Calculated properties

CaMg<sub>5</sub>Ta<sub>2</sub>O<sub>2</sub>N<sub>6</sub> (Pm) by r²SCAN => magnetic moment 0.00 μB per formula unit